First-principles data

Q: What does GW (G0W0 from r2SCAN) give for Zn3S2Se [Cmc21]?
A: The calculated Eg is 3.31 eV.

Task: estimate the vdW-DF-C09 result for Mg2ZnN2 [I4/mmm] (ε_[100] = +2%, uniaxial).
Answer: calculated Eg 0.29 eV

Task: estimate the DFT-r2SCAN result for Sr2InSi [Amm2].
Answer: calculated Eg 0.00 eV

Q: What does DFT-HSE06 give for Na2MnSc2S6 [C2/m]?
A: The calculated Eg is 1.04 eV.